[HSE] Mg₅S₄Se (I4/mmm, no. 139), S vacancy, 4e site (0, 0, 0.1) (remark: further charges may be stable): transition level above valence band (+2/+1) = 2.20 eV, transition level below conduction band (+2/+1) = 1.32 eV, transition level above valence band (+1/0) = 2.51 eV, transition level below conduction band (+1/0) = 1.00 eV
[HSE] orthorhombic SbZn, Zn vacancy (remark: further charges may be stable): transition level above valence band (0/-1) = 0.00 eV, transition level below conduction band (0/-1) = 0.62 eV, transition level above valence band (-1/-2) = 0.02 eV, transition level below conduction band (-1/-2) = 0.60 eV
[r²SCAN+rVV10 with HSE06 band edges] Cd₃MgTe₄ (Amm2, no. 38), Cr replacing Mg: transition level above valence band (+1/0) = 0.38 eV, transition level below conduction band (+1/0) = 1.54 eV, transition level above valence band (0/-1) = 1.39 eV, transition level below conduction band (0/-1) = 0.53 eV
[HSE] baddeleyite-type HfO₂, C–Li defect pair (C_{O}–Liᵢ): transition level above valence band (+1/0) = 2.65 eV, transition level below conduction band (+1/0) = 3.04 eV, transition level above valence band (0/-1) = 2.82 eV, transition level below conduction band (0/-1) = 2.86 eV
[HSE] Ag₂BeSe₄Si (I4̄, no. 82), antisite Si on the Se sublattice: transition level above valence band (+1/0) = 0.40 eV, transition level below conduction band (+1/0) = 2.04 eV, transition level above valence band (0/-1) = 1.35 eV, transition level below conduction band (0/-1) = 1.09 eV
[HSE] FNSr₂ (Fd3̄m, no. 227), S replacing F (remark: further charges may be stable): transition level above valence band (0/-1) = 0.57 eV, transition level below conduction band (0/-1) = 1.87 eV
[r²SCAN with HSE06 band edges] X2-O₅SiY₂ (C2/c, no. 15), Cl replacing O, 8f (0.09, 0.5, 0.14): transition level above valence band (+1/-1) = 4.65 eV, transition level below conduction band (+1/-1) = 1.86 eV
[HSE] O₇STe₂ (Pmn2₁, no. 31), Sb replacing Te: transition level above valence band (+1/-1) = 1.79 eV, transition level below conduction band (+1/-1) = 3.16 eV
[DD-RSH-CAM] F₅SrY (C2/c, no. 15), Mg replacing Y (remark: further charges may be stable): transition level above valence band (0/-1) = 4.17 eV, transition level below conduction band (0/-1) = 9.01 eV
[HSE] BaNiO₂ (Cmcm, no. 63), La replacing Ba: transition level above valence band (+1/0) = 1.83 eV, transition level below conduction band (+1/0) = 0.85 eV
[r²SCAN+rVV10 with HSE06 band edges] 2H-MoS₂ (P6₃/mmc, no. 194), P replacing S (remark: The perfect crystal gains by a distortion that a defect or a carrier set off in another calculation, so it is probably unstable at 0 K, and these numbers are for the undistorted form): transition level above valence band (0/-1) = 0.09 eV, transition level below conduction band (0/-1) = 1.35 eV
[HSE] non-crystalline O-Al-Si (25 at.% Al and 12.5 at.% Si, balance O), As replacing Al, mean across sites (remark: this method failed its lab check; a learned potential made the glass; HSE06 spreads holes too much in silica): transition level above valence band (+2/0) = 2.01 eV, transition level below conduction band (+2/0) = 3.73 eV
[HSE] double perovskite MgMoO₆Sr₂ (I4/m, no. 87), antisite Mg on the Mo sublattice: transition level above valence band (-1/-3) = 1.76 eV, transition level below conduction band (-1/-3) = 1.79 eV, transition level above valence band (-3/-4) = 1.98 eV, transition level below conduction band (-3/-4) = 1.56 eV
[HSE] NbS₄ (C2/c, no. 15), F replacing S, 8f (0.23, 0.31, 0.76) (remark: further charges may be stable): transition level above valence band (0/-1) = 0.46 eV, transition level below conduction band (0/-1) = 1.15 eV
[r²SCAN with HSE06 band edges] Bi3(TeO6)(BO3) (P63), F on O's site, site 6c at 0.21 0.75 0.34: transition level above valence band (+1/-1) = 2.57 eV, transition level below conduction band (+1/-1) = 1.46 eV
[r²SCAN with HSE06 band edges] AgGaO₄Zn₂ (I4̄2m, no. 121), N replacing O (remark: further charges may be stable): transition level above valence band (+1/0) = 0.59 eV, transition level below conduction band (+1/0) = 1.05 eV